Simulation summary

Within r2SCAN, SrCaNi8Sn4 in I422 is found to have a cell volume V of 465.6 Å³ and a number of formula units Z of 2.
ordered In0.25Al0.75Sb in R3m, rhombohedral was studied in PET-OMAD-S+D3(BJ) (machine-learned potential), where its unit cell volume (hexagonal axes) equals 705.3 Å³ and its number of atoms in the cell equals 24.
Pb2ZnSnSe4 (lead zinc tin selenide) in P2/m, monoclinic was studied in PBEsol, where its unit cell volume (Z = 1) equals 201.6 Å³.
LiCdAlTe3 (lithium cadmium aluminum telluride) in Cm, monoclinic was studied in r2SCAN, where its conventional cell volume (Z = 2) equals 380.2 Å³ and its volume per atom equals 31.68 Å³.
NiSe2 in P63/mmc was studied in r2SCAN+rVV10, where its unit cell volume equals 114.0 Å³, its number of formula units Z equals 2 and its volume per atom equals 19.00 Å³.
Within PET-OMat-S (machine-learned potential), GaF3 (gallium fluoride) in R-3c, rhombohedral is found to have a cell volume V (hexagonal axes, 24 atoms) of 298.9 Å³.
HfSn3O8 (hafnium tin oxide) in Pm, monoclinic was studied in PBEsol, where its conventional cell volume equals 166.0 Å³, its number of atoms in the cell equals 12 and its volume per atom equals 13.83 Å³.
Ba2Rh2Si5Ge in Amm2, orthorhombic was studied in r2SCAN, where its unit cell volume equals 393.9 Å³ and its number of formula units Z equals 2.
VRuB2 in Pmc21 was studied in r2SCAN, where its unit cell volume equals 74.72 Å³ and its number of formula units Z equals 2.
Within r2SCAN, NiAu3 intermetallic in I4/mmm, tetragonal is found to have a cell volume V of 126.6 Å³, a number of formula units Z of 2 and a volume per atom of 15.83 Å³.
TiVMo2O6 (titanium vanadium molybdenum oxide) in R3, rhombohedral was studied in r2SCAN (remark: doubtful), where its unit cell volume (hexagonal axes, 30 atoms) equals 322.0 Å³ and its volume per atom equals 10.73 Å³.
CdAlSbS in R3m, rhombohedral was studied in HSE06, where its cell volume V (hexagonal axes) equals 328.2 Å³ and its number of formula units Z equals 3.
ZnPdF6 in R-3 was studied in rev-vdW-DF2, where its unit cell volume (hexagonal axes) equals 292.6 Å³, its number of formula units Z equals 3 and its volume per atom equals 12.19 Å³.
TlAg4Te3 in P4/mmm was studied in r2SCAN, where its unit cell volume (8 atoms) equals 216.9 Å³.
Cu32Cd15CoO64 (copper cadmium cobalt oxide) in P1, triclinic was studied in r2SCAN+U, where its cell volume (112 atoms) equals 1187 Å³.
Within PBE, Y3Cu3Sb4 in I-43d is found to have a volume of the conventional unit cell (40 atoms) of 885.6 Å³.
Sr2SnPbO6 in P4mm was studied in PBEsol, where its unit cell volume equals 144.5 Å³ and its number of atoms in the cell equals 10.
Within HSE06, chalcopyrite AgGaSe2 in I-42d is found to have a unit cell volume (Z = 4) of 401.6 Å³.
Sn5Ge7 (tin germanide) in C2, monoclinic was studied in MACE-MPA-0 (machine-learned potential), where its volume of the unit cell equals 617.9 Å³ and its number of formula units Z equals 2.
Within PBEsol, VIr intermetallic in I41/amd, tetragonal is found to have a unit cell volume of 107.9 Å³ and a number of atoms in the cell of 8.
Mn4Co3Ni2Al6 intermetallic in I4/mmm, tetragonal was studied in r2SCAN, where its unit cell volume equals 369.3 Å³ and its number of atoms in the cell equals 30.
Within r2SCAN+rVV10, Bi2IrVTe6 (bismuth iridium vanadium telluride) in C2/m, monoclinic is found to have a unit cell volume (Z = 4) of 1142 Å³.
GaBP2 in P-4m2 was studied in PBEsol, where its unit-cell volume (4 atoms) equals 61.88 Å³.
Within r2SCAN, LiCoO2 (lithium cobalt oxide) in P-1, triclinic is found to have a unit cell volume of 158.2 Å³, a number of formula units Z of 5 and a volume per atom of 7.910 Å³.